{"compound": "LiCrO3F", "space_group": "#12", "method": "r²SCAN", "density of states effective mass of holes [m₀]": 11, "effective density of states at the valence band edge at 300 K [cm^-3]": 9.4e+20, "energy spacing of the two uppermost valence bands [eV]": 0.11}
{"compound": "Cu2As2Se5", "space_group": "#12", "system": "evaluated at temperature T = 300 K", "method": "r2SCAN+rVV10", "remark": "metallic, and in good metals electrons carry most of the heat; the lattice part leaves out scattering by electrons, so may be too high", "κ_lat (b axis) [W/mK]": 1.8}
{"compound": "strontium tantalum oxide (Sr4Ta2O9)", "space_group": "#176", "system": "mobile electrons", "method": "HSE06 + spin-orbit coupling", "Seebeck coefficient S at T = 600 K and doping concentration 1e+18 cm⁻³ [μV K⁻¹]": -571, "Seebeck coefficient S at T = 600 K and doping concentration 1e+19 cm⁻³ [μV K⁻¹]": -374, "Seebeck coefficient S at T = 600 K and doping concentration 1e+20 cm⁻³ [μV K⁻¹]": -190, "Seebeck coefficient S at T = 600 K and doping concentration 1e+21 cm⁻³ [μV K⁻¹]": -64}
{"compound": "intermetallic ScCo2In", "space_group": "#51", "method": "r²SCAN", "average QTAIM charge of Sc [e]": 1.50, "average QTAIM charge of Co [e]": -0.45, "average QTAIM charge of In [e]": -0.61}
{"compound": "hexagonal Ba4Ta2O9 (0001)/tetragonal CuAlS2 (101) interface", "method": "r2SCAN+rVV10", "ideal work of separation [J/m2]": 0.665, "shortest nearest-neighbour distance across the interface [Å]": 1.88, "dipole-induced potential shift at the interface [eV]": -2.34}
{"compound": "yttrium magnesium boride (YMgB)", "space_group": "#63", "method": "r²SCAN", "volume per atom [A^3/atom]": 19.4}
{"compound": "MnGe2O6", "space_group": "#136", "method": "r2SCAN+U", "mn* parallel to the (001) plane [m₀]": 0.51, "effective electron mass in the c direction [m₀]": 32}
{"compound": "tantalum nitride (Ta4N5)", "space_group": "#87", "system": "uniaxially strained by -1.5% along [100]", "method": "r²SCAN", "volume per atom [A^3/atom]": 11.1}
{"compound": "intermetallic Pd14AuAl", "space_group": "#38", "method": "r²SCAN", "ρ × λ (worst axis) [×10⁻¹⁶ Ω m²]": 16.0, "degree of transport spin polarisation [%]": 15}
{"compound": "manganese nickel rhodium phosphide (Mn3Ni2RhP3)", "space_group": "#38", "method": "r²SCAN", "occupation n_3p per P atom": 3.9, "centroid of the occupied P 3p PDOS (EF = 0) [eV]": -5.44}
{"compound": "BaCa2PSb", "space_group": "#99", "method": "GGA-PBEsol", "lowest ω_opt(Γ) (< 0 if imaginary) [1/cm]": 55.21, "average high-frequency dielectric constant": 7.344, "directionally averaged long-wavelength refractive index": 2.710}
{"compound": "strontium copper niobium oxide (Sr3CuNb2O9)", "space_group": "#12", "method": "r²SCAN", "modulus of rigidity [GPa]": 68.5, "Young's modulus E [GPa]": 177, "Poisson coefficient": 0.30, "density ρ [g/cm3]": 5.62, "inverse volume compressibility [GPa]": 139, "universal anisotropy index A^U": 0.34}
{"compound": "cadmium technetium bromide (Cd2TcBr8)", "space_group": "#12", "method": "r2SCAN+rVV10", "magnetic moment per atom [μ_B/atom]": 0.00}
{"compound": "technetium silicide (TcSi)", "space_group": "#198", "method": "r²SCAN", "computed band gap [eV]": 0.00}
{"compound": "Sr6S5Se", "space_group": "C2/m", "method": "GGA-PBEsol", "formation enthalpy [eV atom⁻¹]": -2.19}
{"compound": "intermetallic Fe3Al", "space_group": "#123", "method": "r²SCAN", "plasma frequency ωp [eV]": 5.14, "Fermi velocity vF (rms) [×10⁵ m/s]": 5.25, "ρλ [×10⁻¹⁶ Ω m²]": 11.9, "minimum plasma frequency [eV]": 4.74, "max. plasma freq. [eV]": 5.33, "resistivity–mean free path product along the best axis [×10⁻¹⁶ Ω m²]": 11.1}
{"compound": "thallium palladium indium fluoride (TlPdInF6)", "space_group": "#5", "method": "r2SCAN shifted to the HSE06 gap", "direct absorption onset at α = 1 μm⁻¹ [eV]": 3.51, "computed absorption threshold measured from the band-gap energy [eV]": 0.04, "direct absorption onset at α = 10 μm⁻¹ [eV]": 4.92, "optical absorption coefficient for vertical transitions at a wavelength of 589 nm [per μm]": 0.00, "ideal solar cell efficiency η (thickness L = 0.5 μm, direct absorption) [%]": 0.6}
{"compound": "magnesium ruthenium telluride (MgRuTe)", "space_group": "#216", "method": "PET-MAD-S 1.6 (machine-learned potential)", "volume per atom [A^3/atom]": 19.9}
{"compound": "C32H20N4", "space_group": "#2", "method": "r2SCAN+rVV10", "computed minimum vertical gap between the valence and conduction bands [eV]": 2.09}
{"compound": "Y3Cu3Sb4", "space_group": "I-43d", "method": "r²SCAN", "ratio of bulk to shear moduli (K/G)": 1.51, "longitudinal wave velocity [km s⁻¹]": 4.65, "transverse elastic wave velocity vt [km s⁻¹]": 2.76, "mean sound velocity vm [km s⁻¹]": 3.05, "TD [K]": 325, "minimum lattice thermal conductivity [W/mK]": 0.72}
{"compound": "xenotime-type ScAsO4", "system": "hole transport", "method": "HSE06 + spin-orbit coupling", "(S²σ/τ)_max at T = 300 K [×10¹⁰ W/(m K² s)]": 22, "(S²σ/τ)_max at T = 600 K [×10¹⁰ W/(m K² s)]": 47, "(S²σ/τ)_max at T = 900 K [×10¹⁰ W/(m K² s)]": 59}
{"compound": "NaInTe2", "space_group": "I4/mcm", "method": "r²SCAN", "magnetic moment per atom [μ_B/atom]": 0.00}
{"compound": "bismuth scandium niobium oxide (Bi6ScNb3O18)", "space_group": "#1", "method": "r²SCAN", "elastic stiffness constant C45 [GPa]": 0.8, "elastic stiffness constant C46 [GPa]": -1.6, "elastic stiffness constant C56 [GPa]": -1.8}
{"compound": "NaBiSeS", "space_group": "#160", "method": "r2SCAN+rVV10", "computed minimum vertical gap between the valence and conduction bands [eV]": 1.77, "computed Eg^SOC [eV]": 1.03}